Simulation summary

HSE gives LaPt<sub>3</sub>Au [Imm2, orthorhombic] a volume of the conventional unit cell of 197.2 Å³ and a number of formula units Z of 2. r²SCAN predicts that Au<sub>5</sub>Al<sub>2</sub> [C2/c, monoclinic] has a volume of the conventional unit cell (Z = 4) of 473.9 Å³. r²SCAN gives PbSnS<sub>2</sub> [R-3m, rhombohedral] a volume of the conventional unit cell (hexagonal axes) of 307.5 Å³ and a number of formula units Z of 3. GGA-PBEsol predicts that Rb2NaMnH6 [P-3m1] has a volume of the conventional unit cell (10 atoms) of 171.9 Å³. SevenNet-l3i5 (machine-learned potential) predicts that GaAlBN<sub>3</sub> [P3m1, trigonal] has a volume of the conventional unit cell of 113.7 Å³, a number of atoms in the cell of 12 and a volume per atom of 9.472 Å³. GGA-PBEsol predicts that Pt<sub>6</sub>SiSb [P4/mmm, tetragonal] has a volume of the conventional unit cell of 123.7 Å³ and a number of formula units Z of 1. SevenNet-0 (machine-learned potential) gives Hf3ZrO8 [Amm2] a volume of the conventional unit cell of 273.2 Å³ and a number of formula units Z of 2. GGA-PBE predicts that Sc<sub>2</sub>CS [P3m1, trigonal] has a volume of the conventional unit cell (4 atoms) of 80.10 Å³. r²SCAN gives ThTi<sub>2</sub>N<sub>4</sub> [I-42d, tetragonal] a volume of the conventional unit cell (Z = 4) of 360.1 Å³. r2SCAN+rVV10+SOC predicts that Rh<sub>7</sub>Ga [Fm-3m, cubic] has a volume of the conventional unit cell (32 atoms) of 434.6 Å³. HSE06+D3 predicts that C<sub>5</sub>FeO<sub>5</sub> [C2/c, monoclinic] has a volume of the conventional unit cell (Z = 4) of 699.3 Å³ and a volume per atom of 15.89 Å³. PW91 gives B3 AlAs a volume of the conventional unit cell of 188.0 Å³ and a number of atoms in the cell of 8. r²SCAN gives Ba7In2P2 [Cmmm] a volume of the conventional unit cell (Z = 2) of 930.4 Å³. r2SCAN+U predicts that Ag<sub>12</sub>Mo<sub>4</sub>O<sub>17</sub> [R-3m, rhombohedral] has a volume of the conventional unit cell (hexagonal axes) of 1478 Å³, a number of atoms in the cell of 99 and a volume per atom of 14.93 Å³. MACE-MPA-0 (machine-learned potential) gives SrCaTi<sub>2</sub>SnO<sub>8</sub> [Cm, monoclinic] a volume of the conventional unit cell (Z = 2) of 359.7 Å³. MACE-MPA-0 (machine-learned potential) predicts that wurtzite BeTe [P63mc] has a volume of the conventional unit cell of 93.49 Å³ and a number of atoms in the cell of 4. r2SCAN+rVV10 predicts that Sn<sub>3</sub>O<sub>4</sub> [P2<sub>1</sub>/c, monoclinic] has a volume of the conventional unit cell (14 atoms) of 226.0 Å³. PET-MAD-S 1.6 (machine-learned potential) predicts that monoclinic Hg2 S1 Se4 Te1 Zn4 [C2] has a volume of the conventional unit cell (24 atoms) of 605.3 Å³ and a volume per atom of 25.22 Å³. GGA-PBE gives GeSnO<sub>3</sub> [Amm2, orthorhombic] a volume of the conventional unit cell (10 atoms) of 137.6 Å³ and a volume per atom of 13.76 Å³. r²SCAN gives BaSe<sub>2</sub> [I4/mmm, tetragonal] a volume of the conventional unit cell (6 atoms) of 203.2 Å³. r2SCAN+rVV10 gives LiTaCoGa [F-43m, cubic] a volume of the conventional unit cell (Z = 4) of 200.6 Å³. r²SCAN predicts that SrCaNI [P-6m2, hexagonal] has a volume of the conventional unit cell (8 atoms) of 199.5 Å³. r²SCAN gives Zr<sub>5</sub>AsS<sub>4</sub> [Immm, orthorhombic] a volume of the conventional unit cell of 368.6 Å³ and a number of atoms in the cell of 20. GGA-PBEsol gives monoclinic Al2 Ga1 In1 N4 [Pm, monoclinic] a volume of the conventional unit cell of 94.96 Å³ and a number of formula units Z of 1.